Calculated properties

SnAl2CdO6 [P-3m1]; r2SCAN+D3(BJ); cell volume (10 atoms) 115.5 Å³; volume per atom 11.55 Å³
Ni5SrP2 [Immm]; DFT (PBEsol); volume of the unit cell (Z = 2) 213.1 Å³